Simulation summary

formula & symmetry & method & result \\
\hline
rhombohedral Sc$_4$Ru$_2$RhSn & R$\bar{3}$m & r2SCAN meta-GGA & shortest Sc–Rh distance 2.69 Å; shortest Sc–Ru distance 2.77 Å; shortest Sc–Sn distance 2.90 Å \\
tetragonal CoNi$_{12}$Ga$_3$ & P4/mmm & r2SCAN meta-GGA & shortest Co–Ni distance 2.46 Å; shortest Ni–Ni bond length 2.46 Å; shortest Ni–Ga distance 2.49 Å \\
hexagonal Zr$_3$Ta$_3$FeGa$_2$ & P$\bar{6}$2m & r2SCAN meta-GGA & shortest Ta–Fe distance 2.47 Å; shortest Zr–Ga distance 2.83 Å \\
orthorhombic La$_2$RhPdGe$_4$ & Amm2 & r2SCAN meta-GGA & shortest Rh–Ge distance 2.43 Å; shortest Pd–Ge distance 2.47 Å; shortest La–Ge distance 3.28 Å \\
monoclinic C$_{14}$H$_{16}$N$_2$O$_3$S & Pc & r²SCAN+rVV10 & shortest H–N distance 1.02 Å; shortest C–H distance 1.08 Å; shortest C–O distance 1.22 Å; shortest C–N distance 1.29 Å; shortest C–C bond length 1.35 Å; shortest C–S distance 1.70 Å \\
Mg6Ga5 & C2/m & r2SCAN meta-GGA & shortest Ga–Ga bond length 2.60 Å; shortest Mg–Ga distance 2.78 Å \\
hexagonal MgTaB$_4$ & P6/mmm & r2SCAN meta-GGA & shortest B–B bond length 1.75 Å; shortest Ta–B distance 2.45 Å; shortest Mg–B distance 2.52 Å \\
TiTa2W3 & P4/mmm & r2SCAN meta-GGA & shortest Ti–W distance 2.77 Å; shortest Ta–W distance 2.78 Å \\
monoclinic Ca$_4$FeAl$_5$Si$_6$O$_{24}$(OH)$_2$ & Pm & r²SCAN+U & shortest H–O distance 0.97 Å; shortest Si–O distance 1.57 Å; shortest Al–O distance 1.78 Å; shortest Fe–O distance 1.89 Å; shortest Ca–O distance 2.24 Å \\
monoclinic Li$_3$CoH$_6$ & C2/m & r2SCAN meta-GGA & shortest Co–H distance 1.52 Å; shortest Li–H distance 1.83 Å \\
monoclinic Ba$_2$AgZn$_3$ & Cm & r2SCAN meta-GGA & shortest Zn–Zn bond length 2.73 Å; shortest Ag–Zn distance 2.86 Å; shortest Ba–Zn distance 3.33 Å; shortest Ba–Ag distance 3.34 Å \\
rhombohedral Sr$_6$Os$_2$ON$_6$ & R$\bar{3}$ & r2SCAN meta-GGA & shortest Os–N distance 1.83 Å; shortest Sr–O distance 2.54 Å \\